DFT (PBEsol) run on 312 MAX phase Ti3C2Ge finished: cell volume (12 atoms) = 144.3 Å³
r2SCAN+U run on KNi3(CO3)4 in R32 finished: cell volume (hexagonal axes, 60 atoms) = 619.2 Å³
PET-OMAD-S (machine-learned potential) run on Nb3W3C5 in Cm finished: cell volume = 247.3 Å³, number of formula units Z = 2
DFT (r2SCAN) run on beta-Si3N4 in P63/m finished: cell volume (14 atoms) = 145.6 Å³
r2SCAN+rVV10 run on Ti3FeRh2 in P4/mmm finished: cell volume = 83.63 Å³, number of atoms in the cell = 6
hybrid DFT (HSE06) run on CoF3 in C2/c finished: cell volume (16 atoms) = 207.5 Å³, volume per atom = 12.97 Å³
DFT (r2SCAN) run on Pd6AlSe2 in I4mm finished: cell volume (18 atoms) = 305.3 Å³
hybrid DFT (HSE06) run on Mo3W3Pt2 in C2 finished: cell volume = 247.8 Å³, number of formula units Z = 2